VRhGe [Pnma, No. 62]
functional: r2SCAN+SOC
m_L(V) with spins along the a direction: -0.014 μ_B

V2Pd6Au [Fmmm, No. 69]
functional: r2SCAN+SOC
orbital magnetic moment of gold with spins along c: -0.007 μ_B

NbCoRhZn [F-43m]
functional: r2SCAN+SOC
m_L(Co) with spins along the a direction: 0.048 μ_B
orbital magnetic moment of cobalt with spins along c: 0.048 μ_B

LiMnP2O7 [C2]
functional: r2SCAN+SOC
orbital moment per Mn atom for M ∥ [1 0 −0.83]: -0.028 μ_B

FeGeAsO [P4/nmm, No. 129]
functional: r2SCAN+SOC
m_orb(Fe) for M ∥ [110]: 0.060 μ_B

La2FeCo3Si4 [P-4m2, No. 115]
functional: r2SCAN+SOC
m_orb(Fe) for M ∥ [110]: 0.064 μ_B

Nb2MoFe [P4/mmm]
functional: r2SCAN+SOC
orbital magnetic moment of niobium with spins along c: -0.008 μ_B
orbital magnetic moment of iron with spins along c: 0.055 μ_B
m_L(Fe) with spins along the a direction: 0.053 μ_B

ZrNbMn [I4mm, No. 107]
functional: r2SCAN+SOC
orbital magnetic moment of niobium with spins along c: -0.021 μ_B
m_L(Nb) with spins along the a direction: -0.018 μ_B

V2CoNi [P4/mmm, No. 123]
functional: r2SCAN+SOC
orbital magnetic moment of nickel with spins along c: 0.016 μ_B
m_L(Co) with spins along the a direction: 0.037 μ_B
m_L(Ni) with spins along the a direction: 0.011 μ_B

Y2VZnN [P4/mmm, No. 123]
functional: r2SCAN+SOC
orbital magnetic moment of vanadium with spins along c: -0.028 μ_B
m_L(V) with spins along the a direction: -0.023 μ_B

ScZrVNi3 [R3m, No. 160]
functional: r2SCAN+SOC
orbital magnetic moment of vanadium with spins along c: -0.025 μ_B
m_L(V) with spins along the a direction: -0.008 μ_B
m_L(Ni) with spins along the a direction: 0.008 μ_B

CuPd2O5 [C2/c, No. 15]
functional: r2SCAN+SOC
orbital moment per Cu atom for M ∥ [−0.89 0 1]: 0.023 μ_B
orbital moment per Pd atom for M ∥ [−0.89 0 1]: -0.006 μ_B
Cu orbital moment for magnetization along the b axis: 0.033 μ_B
Pd orbital moment for magnetization along the b axis: -0.001 μ_B

FeCo [Imma, No. 74]
functional: r2SCAN+SOC
m_L(Co) with spins along the a direction: 0.065 μ_B
Co orbital moment for magnetization along the b axis: 0.064 μ_B

ScFeSi [I4/mmm]
functional: r2SCAN+SOC
orbital magnetic moment of scandium with spins along c: -0.002 μ_B

Zr5FePb3 [P63/mcm]
functional: r2SCAN+SOC
m_L(Fe) with spins along the a direction: 0.045 μ_B

Ti2CrAu [P4/mmm, No. 123]
functional: r2SCAN+SOC
orbital magnetic moment of chromium with spins along c: -0.010 μ_B
orbital magnetic moment of gold with spins along c: 0.002 μ_B
m_L(Ti) with spins along the a direction: -0.001 μ_B